r2SCAN meta-GGA gives La2Si2P5H (space group P21, no. 4) a total spin moment of 0.00 μB per formula unit.
r2SCAN meta-GGA gives Ag6MoSiO8 (space group I41/amd, no. 141) a total spin moment of 0.00 μB per formula unit.
r2SCAN meta-GGA predicts that pyrite-type MnTe2 (space group Pa-3) (remark: in its own antiferromagnetic order) has a total spin moment of 0.00 μB per formula unit.
r2SCAN meta-GGA predicts that Sc5C3As (space group Cmcm, no. 63) has a total spin moment of 0.00 μB per formula unit.
r2SCAN meta-GGA predicts that HoThAsS (space group P4/mmm, no. 123) (remark: 4f moments left out) has a total spin moment of 0.00 μB per formula unit.
DFT (PBEsol) predicts that CoCu (space group P-6m2, no. 187) has a total spin moment of 1.56 μB per formula unit.
r2SCAN+rVV10 predicts that Fe3PS6 (space group Cm, no. 8) has a total spin moment of 5.0 μB per formula unit.
LAK gives NbVCN (space group P-6m2, no. 187) (remark: another spin order may be lower) a total spin moment of 1.04 μB per formula unit.